La5Sn3 (No. 140)
functional: GGA-PBE
M_tot per f.u.: 0.00 μB

AgMg26O27 (No. 139)
functional: r²SCAN
remark: the magnetic order is undecided
M_tot per f.u.: 1.00 μB

hexagonal Sc3In (No. 194)
functional: B3LYP
M_tot per f.u.: 1.51 μB